Simulation summary

crystal & space group & functional & lead of parallel spins over the best other order [meV per magnetic atom] \\
\hline
Ti5V2O13 & P-1 & r²SCAN+U & -23 \\